Calculated properties

r2SCAN meta-GGA gives La2PtZn3Ga4 in P-4m2 a free-carrier plasma energy without interband screening of 4.70 eV, a lowest unscreened intraband plasma energy over electric-field directions of 4.24 eV, a lowest bulk plasmon energy of 13.31 eV, a LSPR quality factor −ε′/ε″ (λ = 633 nm) of 0.26, a solar absorptance of an opaque sample of 38 % and a visible light transmittance of a 10 nm film of 23 %. r2SCAN meta-GGA gives YMg4Ni2 in #136 a free-carrier plasma energy without interband screening of 4.25 eV, a lowest unscreened intraband plasma energy over electric-field directions of 3.79 eV, a lowest bulk plasmon energy of 11.80 eV, a LSPR quality factor −ε′/ε″ (λ = 633 nm) of 0.31, a solar absorptance of an opaque sample of 31 % and a visible light transmittance of a 10 nm film of 20 %. r2SCAN meta-GGA predicts that Sr2Pd3AgZn4 in #115 has a free-carrier plasma energy without interband screening of 4.79 eV, a lowest unscreened intraband plasma energy over electric-field directions of 3.42 eV, a lowest bulk plasmon energy of 10.25 eV, a LSPR quality factor −ε′/ε″ (λ = 633 nm) of 1.1, a solar absorptance of an opaque sample of 29 % and a visible light transmittance of a 10 nm film of 39 %. r2SCAN meta-GGA gives Ti3PdO in #221 a free-carrier plasma energy without interband screening of 3.52 eV, a lowest bulk plasmon energy of 8.73 eV, a solar absorptance of an opaque sample of 42 %, a visible light transmittance of a 10 nm film of 22 % and an interband ε2 averaged over 800–2500 nm of 39.